First-principles data

Sr2B2CrO7 [P-42_1m]; r2SCAN (remark: another spin order may be lower); net moment per formula unit: 1.99 μB
GdScGe [Pnma]; r2SCAN; net moment per formula unit: 8.9 μB